Task: estimate the r2SCAN meta-GGA result for InRuKH6 [P312].
Answer: shortest Ru–H distance 1.68 angstrom, shortest In–H distance 2.16 angstrom and shortest K–H distance 2.53 angstrom

Q: What does r2SCAN+D3(BJ)-ATM+SOC give for Mo2GaC MAX phase [P63/mmc]?
A: The density of electronic states g(E) within roughly 0.4 eV on either side of the Fermi level is 0.542 states/eV per atom.

Task: estimate the r2SCAN meta-GGA result for Rh3CuTi4 [P4/mmm].
Answer: lowest Γ-point phonon frequency excluding acoustic modes (imaginary reported as negative) 65.74 cm⁻¹

Q: What does r2SCAN meta-GGA give for FeCo2Pt6 [Fmmm]?
A: The ηQ(Fe) is 0.05, the electric field gradient Vzz at Co is -3.89 ×10²¹ V/m², the ηQ(Co) is 0.06, the absolute value of eQV_zz/h at the cobalt nucleus is 39.5 MHz and the highest Co NQR frequency is 8.46 MHz.

Task: estimate the r2SCAN meta-GGA result for Th2BiN2 [I4/mmm].
Answer: λ_dip (reflectance) 680 nm and reflectance at the dip 14 %

Task: estimate the r2SCAN meta-GGA result for CsGeON [Pca2_1].
Answer: hole effective mass along a 2.4 m_0 and hole eff. mass (c direction) 3.8 m_0

Q: What does r2SCAN shifted to the HSE06 gap give for PdCs2Cl2F4 [I4/mmm]?
A: The refractive index at 589 nm (E ⊥ c) is 1.73 and the refractive index along the c axis at 589 nm is 2.13.

Q: What does r2SCAN+rVV10 give for K2TeBr4 [I4/mmm]?
A: The electric field gradient Vzz at Br is 30.7 ×10²¹ V/m², the ηQ(Br) is 0.25, the absolute value of eQV_zz/h at the bromine nucleus is 229 MHz and the highest Br NQR frequency is 116 MHz.